TmFe4Ge2 (space group No. 136) by DFT-r2SCAN -> local magnetic moment on Tm excluding 4f moments -0.14 μ_B, local magnetic moment on Fe excluding 4f moments 2.67 μ_B, local magnetic moment on Ge excluding 4f moments -0.07 μ_B